## NbTaTiW [Cmm2, orthorhombic]
r²SCAN results
density of states at the Fermi level with spin-orbit coupling: 1.20 per eV per atom
cohesive energy per atom with spin-orbit coupling (SOC): 6.51 eV/atom

## ErO₄P [I4₁/amd, tetragonal], missing Er atom (v_Er)
r2SCAN with HSE06 band edges results
ZPL energy for electron capture by the -2 charge state: 5.48 eV
d_FC (electron capture, initial charge state -2): 1.35 eV
mean phonon energy of the q → q − 1 electron-capture transition with q = -2: 80 meV
lower bound on the Huang–Rhys factor S for electron capture in charge state -2: 16.9
classical barrier height E_b for radiationless electron capture at defect charge -2: 3.15 eV
luminescence band maximum for radiative capture of an electron by the defect with charge -2: 4.13 eV

## CsIMoO₆ [Pna2₁, orthorhombic]
r²SCAN results
modulus of rigidity (G): 19.4 GPa
modulus of elasticity in tension: 49.0 GPa
Poisson's ratio ν: 0.26
mass per unit volume: 4.85 g/cm^3
B: 33.9 GPa
universal anisotropy index (5G_V/G_R + K_V/K_R − 6): 0.36

## Ca4Ir6O19 [I23]
r²SCAN results
remark: only rough, in a semimetal
ω_p,mid/ω_p,max (principal values): 1

## AlCoRuTi [F-43m, cubic], p-type conduction
r2SCAN with spin–orbit coupling results
remark: The undoped crystal's own electrons and holes change the coefficient by 10 μV/K or more up to 10¹⁹ per cm³ at 300 K, up to 10²⁰ at 600 K and up to 10²⁰ at 900 K, and the second set's often at heavier doping and lower temperature too. Those values hang on the gap, and on giving electrons and holes the same relaxation time. HSE06 gives these bands a gap of 0.80 eV
(PF/τ)_max (300 K): 10 ×10¹⁰ W/(m K² s)
(PF/τ)_max (600 K): 26 ×10¹⁰ W/(m K² s)
(PF/τ)_max (900 K): 48 ×10¹⁰ W/(m K² s)

## Cl₆MgTlU [P-31c, trigonal]
HSE06 results
maximum absolute local magnetic moment on U (atomic-sphere integration): 2.72 μB

## O₃SnTl₂ [Cmcm, orthorhombic]
r²SCAN results
mass per unit volume: 8.61 g/cm^3
energy relative to competing phases: 149 meV per atom
atomisation energy per atom: 3.80 eV/atom

## amorphous SiO₂/largely crystalline HfO₂ with a mixed oxide layer of 75% Pb and 25% V
r2SCAN with HSE06's opening results
remark: a learned potential made the glass
theoretical bandgap (slab calculation): 3.556 eV